{"formula": "Hf3Pt4", "sg": "R-3", "xc": "r²SCAN", "bulk elastic modulus [GPa]": 203}
{"formula": "Sn3NiLi2O8", "sg": "R-3m, rhombohedral", "xc": "r²SCAN+U", "antiferromagnetic transition temperature [K]": 11, "mean-field ordering temperature [K]": 17, "asymptotic Curie temperature [K]": -21, "magnon energy bandwidth [meV]": 4.8, "spin-wave velocity vsw (maximum) [km/s]": 3.6, "velocity of the slowest spin waves [km/s]": 1.5}
{"formula": "Pd2ThGe2", "sg": "I4/mmm, tetragonal", "xc": "r²SCAN", "phonon energy at which the cumulative resistivity at 77 K reaches 50% of its total [meV]": 8.3}
{"formula": "film of PdCoO2(01-15) (R-3m) on ThS2(001) (Pnma)", "xc": "r²SCAN+rVV10", "shortest film–substrate distance [Å]": 2.20, "dipole-induced potential shift at the interface [eV]": 0.05}
{"formula": "C5H4NO3PSn", "sg": "P21/c", "xc": "r²SCAN+rVV10", "phosphorus electric field gradient (Vzz) [×10²¹ V/m²]": -0.85, "P quadrupolar asymmetry parameter ηQ": 0.82}
{"formula": "Bi4Pd4Ba3", "sg": "Immm, orthorhombic", "xc": "r²SCAN+rVV10", "CIE 1976 lightness": 69, "a* (CIELAB colour)": 6, "CIELAB b*": 4, "C*": 7}
{"formula": "amorphous Hf78Y15Zr7 oxide", "xc": "r²SCAN+rVV10", "remark": "a learned potential made the glass", "Cahill-Pohl lower limit to the thermal conductivity at 300 K [W m-1 K-1]": 0.89, "high-temperature minimum thermal conductivity (Cahill model) [W m-1 K-1]": 0.98, "vL [km/s]": 4.74, "transverse sound velocity vt [km/s]": 2.47}
{"formula": "ZrBi/Si(110)", "xc": "r²SCAN with HSE06 band edges", "remark": "this method failed its lab check", "Ec − EF at the interface [eV]": 0.41, "EF − Ev at the interface [eV]": 0.70}
{"formula": "3R-molybdenum ditelluride", "sg": "R3m, rhombohedral", "case": "molybdenum-site vacancy", "xc": "r²SCAN+rVV10 with HSE06 band edges", "remark": "further charges may be stable", "zero-phonon line for electron capture in charge state 0 [eV]": 0.68}
{"formula": "CaSrLiGe3", "sg": "Fmmm, orthorhombic", "xc": "r²SCAN", "net spin moment [Bohr magnetons per atom]": 0.00}
{"formula": "C8H12CuN4O6V2", "sg": "P21/c", "xc": "r²SCAN+rVV10", "copper electric field gradient (Vzz) [×10²¹ V/m²]": -6.22, "Cu quadrupolar asymmetry parameter ηQ": 0.60, "magnitude of e²qQ/h at the Cu site [MHz]": 33.1, "highest NQR transition frequency for Cu [MHz]": 17.5, "vanadium electric field gradient (Vzz) [×10²¹ V/m²]": -3.17, "V quadrupolar asymmetry parameter ηQ": 0.20}
{"formula": "In5Sc2La2Ca", "sg": "P4/mbm, tetragonal", "xc": "r²SCAN", "Js [T]": 0.052, "spin polarization at EF [%]": 3}